{"compound": "Sr2SnTiO6", "space_group": "P4/mmm", "method": "rigid-ion Morse (force field)", "unit cell volume [Å³]": 127.8, "number of atoms in the cell": 10}
{"compound": "Fe₆K₂O₁₁", "space_group": "P1, triclinic", "method": "r²SCAN", "unit cell volume [Å³]": 264.9, "number of formula units Z": 1}
{"compound": "Y₃La₂Si₃C", "space_group": "P6₃/mcm, hexagonal", "method": "r²SCAN", "unit cell volume (Z = 2) [Å³]": 434.3}
{"compound": "USb₂", "space_group": "P4/nmm, tetragonal", "method": "MACE-MPA-0 (machine-learned potential)", "unit cell volume [Å³]": 161.1, "number of atoms in the cell": 6}
{"compound": "CaRhO3", "space_group": "Cmcm", "method": "MACE-MPA-0 (machine-learned potential)", "unit cell volume [Å³]": 230.2, "number of atoms in the cell": 20, "volume per atom [Å³]": 11.51}
{"compound": "Sn2STeSe2", "space_group": "Cm", "method": "r²SCAN+D3(BJ)", "unit cell volume [Å³]": 413.1, "number of formula units Z": 2}
{"compound": "Cu₅AgAl₂", "space_group": "P4/mmm, tetragonal", "method": "r²SCAN", "unit cell volume (Z = 1) [Å³]": 102.9}
{"compound": "PdTa", "space_group": "P4/nmm, tetragonal", "method": "vdW-DF3-opt1", "unit cell volume [Å³]": 65.11, "number of atoms in the cell": 4, "volume per atom [Å³]": 16.28}
{"compound": "InCu₂TlCl₆", "space_group": "R3̄, rhombohedral", "method": "PET-OMat-S (machine-learned potential)", "unit cell volume (hexagonal axes) [Å³]": 861.6, "number of formula units Z": 3}
{"compound": "NbGaO₄", "space_group": "I4̄m2, tetragonal", "method": "MACE-MPA-0+D3(BJ) (machine-learned potential)", "unit cell volume [Å³]": 150.1, "number of formula units Z": 2}
{"compound": "TbNaSi₂O₆", "space_group": "P1̄, triclinic", "method": "r²SCAN", "unit cell volume [Å³]": 423.9, "number of atoms in the cell": 30}
{"compound": "SrLa2MnS5", "space_group": "I4/mcm", "method": "r²SCAN", "unit cell volume (36 atoms) [Å³]": 864.7}
{"compound": "Co₂PtNi₅", "space_group": "I4/mmm, tetragonal", "method": "EAM (force field)", "unit cell volume (16 atoms) [Å³]": 179.1}
{"compound": "BiSb₃Te₆", "space_group": "C2/c, monoclinic", "method": "PET-OMat-S (machine-learned potential)", "unit cell volume (40 atoms) [Å³]": 1334}
{"compound": "In₃Pt₄Mg₂", "space_group": "Cmce, orthorhombic", "method": "r²SCAN", "unit cell volume (Z = 4) [Å³]": 691.2}
{"compound": "GaB₇N₈", "space_group": "Imm2, orthorhombic", "method": "GFN1-xTB (tight binding)", "unit cell volume [Å³]": 335.4, "number of formula units Z": 2}
{"compound": "TiLaGe₃", "space_group": "P6₃/mmc, hexagonal", "method": "r²SCAN", "unit cell volume (Z = 2) [Å³]": 204.2}
{"compound": "Cu₃Ga₂LaO₆", "space_group": "C2/m, monoclinic", "method": "MACE-MPA-0+D3(BJ) (machine-learned potential)", "unit cell volume (24 atoms) [Å³]": 313.9}
{"compound": "AuK₂Rb₂Br₂Cl", "space_group": "P2/m, monoclinic", "method": "PET-OMAD-S (machine-learned potential)", "unit cell volume (8 atoms) [Å³]": 294.3}
{"compound": "Al2SiO5", "space_group": "Cmcm", "method": "MACE-MPA-0 (machine-learned potential)", "unit cell volume (32 atoms) [Å³]": 303.5}
{"compound": "Ge₂NbOF₇", "space_group": "P2₁, monoclinic", "method": "r²SCAN+rVV10", "unit cell volume [Å³]": 318.8, "number of formula units Z": 2}
{"compound": "Pr2Fe3Co6Si9", "space_group": "Cmmm", "method": "r²SCAN", "unit cell volume [Å³]": 526.4, "number of formula units Z": 2, "volume per atom [Å³]": 13.16}
{"compound": "NbTlBa₂O₆", "space_group": "Fm3̄m, cubic", "method": "r²SCAN", "unit cell volume (40 atoms) [Å³]": 600.1, "volume per atom [Å³]": 15.00}
{"compound": "Fe₂CoKBr₈", "space_group": "P1, triclinic", "method": "r²SCAN+U+rVV10", "unit cell volume [Å³]": 362.4, "number of atoms in the cell": 12}